Computed values

Ga2SeS [P-3m1] | PET-OMat-S+D3(BJ) (machine-learned potential) | cell volume: 184.1 Å³ | number of atoms in the cell: 8
Fe6 Ge2 Sn4 Y1 [P6/mmm] | r²SCAN | unit-cell volume (13 atoms): 214.2 Å³